DFT results

We ran SevenNet-0 (machine-learned potential) on Tl2SnF2Br3Cl (Cm) (remark: doubtful: it includes the strain energy of another functional's geometry) and found that its mixing enthalpy with respect to C2/m Tl2SnF2Cl4 and C2/m Tl2SnF2Br4 is -1.010 meV atom⁻¹.